PBEsol gives CsLi2VO4 (I-42m) (remark: doubtful) a hole effective mass (harmonic mean over directions) of 1.349 m_e.
HSE06+D3 predicts that YHBr$_{2}$ (P6$_{3}$/mmc, hexagonal) (ε$_{biax}$ = +2.4% in the (0001) plane) has a lowest optical phonon frequency at Γ (imaginary shown as negative) of 12.89 cm^-1.
r2SCAN gives Sr2CoN2 (I4/mmm) (at 600 K) a cubic anharmonic force as a percentage of the harmonic force at classical thermal displacements of 27, a percentage of the inverse lifetime of heat-carrying phonons due to four-phonon collisions of 17 and a percentage of lattice thermal conductivity from wave-like tunnelling of 7.
HSE06 predicts that SrIr2As2 (I4/mmm) has a lowest optical phonon frequency at Γ (imaginary shown as negative) of 89.23 cm^-1.